First-principles data

| formula | space group | method | result | expt. |
|---|---|---|---|---|
| Ba3Ir2H12 | P-3m1 | DFT (r2SCAN) | crystal density 5.81 g/cm³; cohesive energy per atom 3.52 eV per atom | - |
| Sr2SbBr | R-3m | DFT (r2SCAN) | crystal density 4.23 g/cm³; energy relative to competing phases 31 meV per atom | - |
| CdI2-type IrTe2 | - | r2SCAN+D4 | crystal density 10.14 g/cm³; energy relative to competing phases 39 meV per atom; DOS at the Fermi level 0.57 per eV per atom | density = 10.3 g/cm³ (X-ray density) |
| Ni5Te2O12 | R3 | r2SCAN+U | crystal density 6.17 g/cm³; energy relative to competing phases 65 meV per atom | - |
| demicheleite-(Br) (BiSBr) | Pnma | r2SCAN+rVV10 | crystal density 6.50 g/cm³; energy relative to competing phases -41 meV per atom; cohesive energy per atom 3.02 eV per atom | density = 6.83 g/cm³ (298 K, X-ray) |
| InGeI4F2 | P3 | r2SCAN+rVV10 | crystal density 4.61 g/cm³; energy relative to competing phases 95 meV per atom; cohesive energy per atom 2.89 eV per atom | - |
| PbInCl3 | R3c | DFT (r2SCAN) | crystal density 4.49 g/cm³; energy relative to competing phases 37 meV per atom; cohesive energy per atom 3.02 eV per atom | - |
| Ti3Ru4Rh2Sb3 | P-3m1 | DFT (r2SCAN) | crystal density 9.90 g/cm³; cohesive energy per atom 5.31 eV per atom; DOS at the Fermi level 0.38 per eV per atom | - |
| LiIrO3 | C2/m | DFT (r2SCAN) | crystal density 7.15 g/cm³; cohesive energy per atom 4.61 eV per atom | - |
| TlCl3 | Fdd2 | DFT (r2SCAN) | crystal density 4.27 g/cm³; cohesive energy per atom 2.31 eV per atom | TlCl3 (C2/m): density = 4.7 g/cm³ (298 K), cohesive energy = 2.23 eV per atom (heats of formation) |
| TiPd3 | I4/mmm | DFT (PBEsol) | crystal density 10.52 g/cm³; DOS at the Fermi level 0.27 per eV per atom | - |
| Zr4InC3 | R-3m | DFT (r2SCAN) | crystal density 6.81 g/cm³; energy relative to competing phases 9 meV per atom; cohesive energy per atom 6.93 eV per atom; DOS at the Fermi level 0.21 per eV per atom | - |
| Li2IBr | R-3m | DFT (r2SCAN) | crystal density 3.82 g/cm³; energy relative to competing phases 35 meV per atom; cohesive energy per atom 2.97 eV per atom | - |
| TlCoMn3O8 | P-3m1 | r2SCAN+rVV10 | crystal density 5.09 g/cm³; energy relative to competing phases 21 meV per atom; cohesive energy per atom 4.90 eV per atom | - |
| Na2Mn2S3 | P21/m | DFT (PBE) | crystal density 2.62 g/cm³; energy relative to competing phases 15 meV per atom; cohesive energy per atom 3.61 eV per atom | - |
| KCo2Se2 | I4/mmm | DFT (PBE) | crystal density 5.19 g/cm³; cohesive energy per atom 3.70 eV per atom; DOS at the Fermi level 0.74 per eV per atom | - |